First-principles data

When FeIn2Se6Si (#193) is calculated with r2SCAN+rVV10, the volume is 24.5 Å³/atom.